Al5Cu (space group #123); GGA-PBEsol (remark: without LO-TO splitting); ω_max(Γ) 313 cm^-1
Co2Na3O5 (space group #11); r²SCAN+U; heat of formation -1.44 eV per atom
NbCu (space group P63/mmc); MACE-MPA-0 (machine-learned potential); V/N 16.8 Å³/atom
In5IrYb (space group #123); r²SCAN; magnetization M 0.00 Bohr magnetons per atom
MnSiB (space group Pnma), compare: mixture; BEEF-vdW against the same mixture; BEEF-vdW decomposition energy ΔEd (compound minus competing-phase mixture) 49 meV atom⁻¹
AuLiGe (space group #194); GGA-PBEsol; minimum optical phonon frequency ω_min at the Γ point (imaginary modes negative) 37.47 cm^-1; basal-plane resistivity due to electron-phonon scattering at room temperature 21.17 μΩ·cm; phonon-induced electrical resistivity in the c direction at room temperature 18.36 μΩ·cm; total EPC strength λ 0.741; electron mean free path (EMFP) at room temperature 6.649 nm
K2BaPb (space group P63/mmc); r²SCAN+rVV10; V/N 47.2 Å³/atom
Th2CuN3 (space group #71); r²SCAN+rVV10; magnetization M 0.00 Bohr magnetons per atom
CrP2 (space group #58); r²SCAN+rVV10; maximum magnetic moment on an individual atom 2.18 μB; saturation magnetisation μ_0M_s 0.00 T; energy of the lowest non-ferromagnetic order relative to the ferromagnetic state -127.3 meV per magnetic atom
RbPb2Nb3O10 (space group Pc); r²SCAN; ρ_calc 6.51 g/cc; ΔE vs. competing phases 3 meV atom⁻¹; cohesive energy (E_coh) 5.87 eV per atom
double perovskite MgLa2GeO6; r²SCAN; calculated minimum direct band gap 5.00 eV
CaLi2As2 (space group #139); r²SCAN; magnetization M 0.00 Bohr magnetons per atom